When CuNi2Ti3(PO4)6 (P1) is calculated with r2SCAN+U, the elastic constant (C45) is 5.5 GPa, the elastic constant (C46) is -7.3 GPa and the elastic constant (C56) is 5.9 GPa.
We ran DFT (r2SCAN) on Ti3Fe (No. 71) and found that its elastic constant (C44) is 78.1 GPa, its elastic constant (C55) is 72.9 GPa and its elastic constant (C66) is 44.3 GPa.
We ran DFT (r2SCAN) on VIr2Pt (No. 40) and found that its elastic constant (C44) is 187 GPa, its elastic constant (C55) is 129 GPa and its elastic constant (C66) is 132 GPa.
We ran DFT (r2SCAN) on Y3AgO6 (No. 2) and found that its elastic constant (C44) is 67.1 GPa, its elastic constant (C55) is 83.3 GPa, its elastic constant (C66) is 52.1 GPa, its elastic constant (C14) is 4.0 GPa, its elastic constant (C15) is -9.9 GPa and its elastic constant (C16) is -5.4 GPa.
We ran DFT (r2SCAN) on MgAg12Ga3 (No. 123) and found that its elastic constant (C11) is 106 GPa, its elastic constant (C12) is 89.7 GPa, its elastic constant (C13) is 89.4 GPa, its elastic constant (C33) is 103 GPa, its elastic constant (C44) is 42.7 GPa and its elastic constant (C66) is 41.3 GPa.
We ran DFT (r2SCAN) on Cr2ZrO8 (No. 31) and found that its elastic constant (C11) is 101 GPa, its elastic constant (C12) is 19.1 GPa, its elastic constant (C13) is 28.7 GPa, its elastic constant (C22) is 22.2 GPa, its elastic constant (C23) is 29.0 GPa and its elastic constant (C33) is 55.8 GPa.
When Cu5O2(SeO3)2Cl2 (No. 14) is calculated with DFT (r2SCAN), the elastic constant (C11) is 63.9 GPa, the elastic constant (C12) is 29.0 GPa, the elastic constant (C13) is 36.1 GPa, the elastic constant (C22) is 37.8 GPa, the elastic constant (C23) is 25.7 GPa and the elastic constant (C33) is 92.6 GPa.
When BaGeS2 (No. 26) is calculated with r2SCAN+rVV10, the elastic constant (C11) is 65.5 GPa, the elastic constant (C12) is 34.8 GPa, the elastic constant (C13) is 28.4 GPa, the elastic constant (C22) is 66.5 GPa, the elastic constant (C23) is 29.9 GPa and the elastic constant (C33) is 86.8 GPa.